{"compound": "chalcopyrite zinc silicon nitride", "method": "WC", "formation energy [eV per atom]": -1.09}
{"compound": "tetragonal tribarium silicate", "space_group": "I4/mcm", "method": "r2SCAN", "formation energy [eV per atom]": -3.16}
{"compound": "NaAgCO3", "space_group": "C2/c", "method": "r2SCAN", "formation energy [eV per atom]": -1.37}
{"compound": "IrPtGeSi", "space_group": "Pmc21", "method": "rMS-RPBEl", "remark": "doubtful: it includes the strain energy of another functional's geometry", "formation energy [eV per atom]": -0.60}
{"compound": "triclinic Au2Br3Cl", "space_group": "P-1", "method": "r²SCAN+rVV10", "formation energy [eV per atom]": -0.17}
{"compound": "Ag6InSb", "space_group": "P4/mmm", "method": "r2SCAN", "formation energy [eV per atom]": 0.00}
{"compound": "La5Ag2Ga2", "space_group": "Cmce", "method": "r2SCAN", "formation energy [eV per atom]": -0.39}
{"compound": "C15 Rh2Lu", "method": "rev-vdW-DF2", "formation energy [eV per atom]": -0.73}
{"compound": "rhombohedral cadmium indium gallium oxide (Cd2InGa3O8)", "space_group": "R-3m", "method": "r2SCAN", "formation energy [eV per atom]": -1.81}
{"compound": "orthorhombic VHf2CN2", "space_group": "Imm2", "method": "r2SCAN", "remark": "not the ground state; doubtful", "formation energy [eV per atom]": -1.40}
{"compound": "Zn6In5GaAs6Te6", "space_group": "Pm", "method": "r²SCAN+rVV10", "formation energy [eV per atom]": -0.44}
{"compound": "trigonal Co-Pd-Pt-Ni compound Co4PdPtNi6", "space_group": "P3m1", "system": "superlattice, 1/1 stacking", "method": "OFR2", "remark": "doubtful: it includes the strain energy of another functional's geometry", "formation energy [eV per atom]": 0.07}
{"compound": "monoclinic Co-Fe compound CoFe", "space_group": "C2/m", "method": "mBEEF", "remark": "doubtful: it includes the strain energy of another functional's geometry", "formation energy [eV per atom]": 0.18}
{"compound": "cubic magnesium zirconium carbide (MgZr3C)", "space_group": "Pm-3m", "method": "WC", "formation energy [eV per atom]": -0.38}
{"compound": "orthorhombic tungsten rhodium oxide (WRhO4)", "space_group": "Cmmm", "method": "AM05", "remark": "doubtful: it includes the strain energy of another functional's geometry", "formation energy [eV per atom]": -1.54}
{"compound": "tetragonal zirconium vanadium nitride (ZrV2N)", "space_group": "P4/nmm", "method": "LAK", "remark": "doubtful: it includes the strain energy of another functional's geometry", "formation energy [eV per atom]": -0.92}
{"compound": "C3H7NO2Te", "space_group": "P212121", "method": "MACE-MPA-0+D3(BJ) (machine-learned potential)", "remark": "doubtful: it relaxed to a cell whose proportions differ from the given one's by over 8%", "formation energy [eV per atom]": -0.50}
{"compound": "InGa3VSb5", "space_group": "R3m", "method": "PBEsol", "formation energy [eV per atom]": 0.09}
{"compound": "tetragonal scandium titanium cadmium antimonide (Sc2Ti2CdSb)", "space_group": "I4mm", "method": "SevenNet-l3i5 (machine-learned potential)", "formation energy [eV per atom]": -0.34}
{"compound": "trigonal silver lead indium chloride (AgPbInCl6)", "space_group": "P-31c", "method": "r²SCAN+rVV10", "formation energy [eV per atom]": -1.26}
{"compound": "orthorhombic rubidium gold phosphide (RbAu2P)", "space_group": "Cmcm", "method": "r²SCAN+rVV10", "formation energy [eV per atom]": -0.41}
{"compound": "HgPt3S4", "space_group": "P21/c", "method": "r²SCAN+rVV10", "formation energy [eV per atom]": -0.43}
{"compound": "monoclinic Al4Se3S", "space_group": "Cm", "method": "PET-OMAD-S+D3(BJ) (machine-learned potential)", "formation energy [eV per atom]": -0.67}
{"compound": "CoNi3", "space_group": "P-6m2", "method": "r2SCAN", "formation energy [eV per atom]": 0.01}